DFT results

With r²SCAN+SOC, we obtain for electrons in Bi3AsS3 [P21/m] (remark: The undoped crystal's own electrons and holes change the coefficient by 10 μV/K or more up to 10¹⁹ per cm³ at 300 K, up to 10¹⁹ at 600 K and up to 10²⁰ at 900 K, and the second set's often at heavier doping and lower temperature too. Those values, of which some even have their sign reversed, hang on the gap, and on giving electrons and holes the same relaxation time. r2SCAN usually makes a gap too narrow. HSE06 gives these bands a gap of 0.05 eV) a Seebeck coefficient at 300 K (doping 1e+18 per cm³) of -4 μV/K, a Seebeck coefficient at 300 K (doping 1e+19 per cm³) of -109 μV/K and a Seebeck coefficient at 300 K (doping 1e+20 per cm³) of -58 μV/K.

Calculations on electrons in LaAgSnTe3 [P2_1/m] with r²SCAN+SOC (remark: The undoped crystal's own electrons and holes change the coefficient by 10 μV/K or more up to 10¹⁸ per cm³ at 900 K, and the second set's often at heavier doping and lower temperature too. Those values hang on the gap, and on giving electrons and holes the same relaxation time. r2SCAN usually makes a gap too narrow. HSE06 gives these bands a gap of 1.11 eV) yield a Seebeck coefficient at 300 K (doping 1e+18 per cm³) of -503 μV/K, a Seebeck coefficient at 300 K (doping 1e+19 per cm³) of -311 μV/K, a Seebeck coefficient at 300 K (doping 1e+20 per cm³) of -155 μV/K and a Seebeck coefficient at 300 K (doping 1e+21 per cm³) of -39 μV/K.

With HSE06+SOC, we obtain for electrons in YCuSnS3 [P2_1/m] a Seebeck coefficient at 300 K (doping 1e+18 per cm³) of -507 μV/K, a Seebeck coefficient at 300 K (doping 1e+19 per cm³) of -312 μV/K, a Seebeck coefficient at 300 K (doping 1e+20 per cm³) of -149 μV/K and a Seebeck coefficient at 300 K (doping 1e+21 per cm³) of -42 μV/K.

With HSE06+SOC, we obtain for holes in GeAs2Te4 [R-3m] a Seebeck coefficient at 300 K (doping 1e+18 per cm³) of 407 μV/K, a Seebeck coefficient at 300 K (doping 1e+19 per cm³) of 223 μV/K and a Seebeck coefficient at 300 K (doping 1e+21 per cm³) of 41 μV/K.

Calculations on electrons in MgSc2SnO6 [R3] with r²SCAN+SOC yield a Seebeck coefficient at 300 K (doping 1e+18 per cm³) of -424 μV/K, a Seebeck coefficient at 300 K (doping 1e+19 per cm³) of -232 μV/K, a Seebeck coefficient at 300 K (doping 1e+20 per cm³) of -80 μV/K and a Seebeck coefficient at 300 K (doping 1e+21 per cm³) of -19 μV/K.

Calculations on electrons in BaPt [P6_3/mmc] with r²SCAN+SOC (remark: The undoped crystal's own electrons and holes change the coefficient by 10 μV/K or more up to 10²¹ per cm³ at 300 K, up to 10²¹ at 600 K and up to 10²¹ at 900 K, and the second set's often at heavier doping and lower temperature too. Those values hang on the overlap, and on giving electrons and holes the same relaxation time. HSE06 gives these bands no gap) yield a Seebeck coefficient at 300 K (doping 1e+18 per cm³) of -10 μV/K, a Seebeck coefficient at 300 K (doping 1e+19 per cm³) of -10 μV/K, a Seebeck coefficient at 300 K (doping 1e+20 per cm³) of -12 μV/K and a Seebeck coefficient at 300 K (doping 1e+21 per cm³) of -23 μV/K.

With HSE06+SOC, we obtain for electrons in Ca4GeS5 [I4] a Seebeck coefficient at 300 K (doping 1e+18 per cm³) of -493 μV/K, a Seebeck coefficient at 300 K (doping 1e+19 per cm³) of -300 μV/K, a Seebeck coefficient at 300 K (doping 1e+20 per cm³) of -131 μV/K and a Seebeck coefficient at 300 K (doping 1e+21 per cm³) of -44 μV/K.

Calculations on holes in InAlS2 [C2/c] with r²SCAN+SOC (remark: The undoped crystal's own electrons and holes change the coefficient by 10 μV/K or more up to 10¹⁸ per cm³ at 600 K and up to 10¹⁹ at 900 K, and the second set's often at heavier doping and lower temperature too. Those values hang on the gap, and on giving electrons and holes the same relaxation time. r2SCAN usually makes a gap too narrow. HSE06 gives these bands a gap of 0.92 eV) yield a Seebeck coefficient at 300 K (doping 1e+18 per cm³) of 588 μV/K, a Seebeck coefficient at 300 K (doping 1e+19 per cm³) of 391 μV/K, a Seebeck coefficient at 300 K (doping 1e+20 per cm³) of 199 μV/K and a Seebeck coefficient at 300 K (doping 1e+21 per cm³) of 54 μV/K.